compound  space group  functional  result
Li10B14O25Cl2  No. 196  r2SCAN meta-GGA  mean on site force constant (Li) 54 N/m; mean on site force constant (B) 573 N/m; mean on site force constant (O) 428 N/m; mean on site force constant (Cl) 58 N/m
SrSn2Cl6·5H2O  No. 15  r2SCAN+rVV10  mean on site force constant (Sr) 115 N/m; mean on site force constant (Sn) 80 N/m; mean on site force constant (O) 568 N/m; mean on site force constant (H) 274 N/m; mean on site force constant (Cl) 48 N/m
double perovskite strontium nickel tungstate  No. 87  r2SCAN+U  mean on site force constant (Sr) 100 N/m; mean on site force constant (Ni) 195 N/m; mean on site force constant (W) 650 N/m; mean on site force constant (O) 210 N/m
CrZnAgF6  No. 163  r2SCAN+U  mean on site force constant (Ag) 53 N/m; mean on site force constant (Zn) 175 N/m; mean on site force constant (Cr) 455 N/m; mean on site force constant (F) 124 N/m
ZnCsH3  No. 14  r2SCAN meta-GGA  mean on site force constant (Cs) 23 N/m; mean on site force constant (Zn) 164 N/m; mean on site force constant (H) 65 N/m
GaPSeS3  No. 1  r2SCAN meta-GGA  mean on site force constant (Ga) 170 N/m; mean on site force constant (P) 343 N/m; mean on site force constant (Se) 141 N/m; mean on site force constant (S) 159 N/m
V2CAs MAX phase  -  r2SCAN meta-GGA  mean on site force constant (V) 219 N/m; mean on site force constant (C) 249 N/m; mean on site force constant (As) 191 N/m